| crystal | symmetry | case | method | thermoelectric power (TEP) at 300 K with doping of 1e+18 per cubic centimetre [μV K⁻¹] | thermoelectric power (TEP) at 300 K with doping of 1e+19 per cubic centimetre [μV K⁻¹] | thermoelectric power (TEP) at 300 K with doping of 1e+20 per cubic centimetre [μV K⁻¹] | thermoelectric power (TEP) at 300 K with doping of 1e+21 per cubic centimetre [μV K⁻¹] |
|---|---|---|---|---|---|---|---|
| monoclinic CaSeO4·2H2O | No. 15 | n-type carriers | r²SCAN + SOC | -435 | -242 | -86 | -20 |
| trigonal YCu2ScO4 | No. 164 | n-type carriers | HSE06 + SOC | -581 | -384 | -195 | -56 |